DFT results

formula & space group & method & isochoric molar heat capacity at 50 K [J/(mol K)] & isochoric molar heat capacity at 100 K [J/(mol K)] & isochoric molar heat capacity at 200 K [J/(mol K)] & isochoric molar heat capacity at 298 K [J/(mol K)] & isochoric molar heat capacity at 600 K [J/(mol K)] & isochoric molar heat capacity at 1000 K [J/(mol K)] \\
\hline
CdGa4Sb4S & R3m, no. 160 & r²SCAN+rVV10 & 90 & 167 & 221 & 236 & 246 & 248 \\
Cs3Mo2O6F3 & P63/mmc & r²SCAN & 104 & 172 & 246 & 283 & 326 & 340 \\